Calculated properties

Calculations on ScInW2N6 in Pm (-1% biaxial strain in the (100) plane) with SevenNet-0 (machine-learned potential) yield a strain energy of 1.152 meV per atom and a mean biaxial stress (tension positive) of -1.286 GPa.